Calculations on Ge5Si4C (space group Imm2) with PBEsol yield a unit-cell volume of 378.7 Å³, a number of atoms in the cell of 20 and a volume per atom of 18.93 Å³. Calculations on RuCoNi (space group Cm, no. 8) with SevenNet-0 (machine-learned potential) yield a cell volume V (12 atoms) of 143.5 Å³ and a volume per atom of 11.95 Å³. With rigid-ion Morse (force field), we obtain for TiO2 (space group P3_221, no. 154) a cell volume (9 atoms) of 172.7 Å³. With PBEsol, we obtain for ScInS2Te (space group Imm2, no. 44) a unit cell volume (Z = 4) of 613.9 Å³ and a volume per atom of 30.70 Å³. With PBEsol, we obtain for LaPd2Al (space group R-3m, no. 166) a cell volume V (hexagonal axes, 12 atoms) of 242.7 Å³. With r2SCAN, we obtain for Ag2Ta2Se5S (space group Cm, no. 8) a unit-cell volume of 419.9 Å³ and a number of formula units Z of 2. Calculations on Co5Ni4 (space group I4/mmm, no. 139) with r2SCAN yield a cell volume (Z = 2) of 190.6 Å³ and a volume per atom of 10.59 Å³. With r2SCAN, we obtain for Th3Fe14Be (space group P-62m, no. 189) a unit-cell volume (18 atoms) of 272.0 Å³ and a volume per atom of 15.11 Å³. With r2SCAN, we obtain for Pb2SnS2Te (space group P-3m1) a volume of the unit cell of 170.6 Å³ and a number of atoms in the cell of 6. Calculations on zinc-blende BP (space group F-43m, no. 216) with r2SCAN yield a unit cell volume of 93.36 Å³, a number of formula units Z of 4 and a volume per atom of 11.67 Å³. Calculations on Ru2N (space group P42/mnm) with PBEsol yield a unit cell volume of 67.84 Å³ and a number of atoms in the cell of 6. With rev-vdW-DF2, we obtain for WOSe (space group P-6m2, no. 187) a unit cell volume (Z = 2) of 94.28 Å³. Calculations on LiLaCe2N4 (space group Cmcm, no. 63) with r2SCAN yield a unit-cell volume (Z = 4) of 476.5 Å³. Calculations on CaNiV2O7 (space group Pmmn, no. 59) with PBE+U yield a conventional cell volume of 288.2 Å³, a number of formula units Z of 2 and a volume per atom of 13.10 Å³. Calculations on huntite-type YbAl3(BO3)4 with r2SCAN yield a volume of the conventional unit cell (hexagonal axes, 60 atoms) of 535.2 Å³. Calculations on LaPtHg6 (space group Cmmm, no. 65) with r2SCAN yield a volume of the conventional unit cell (32 atoms) of 796.8 Å³.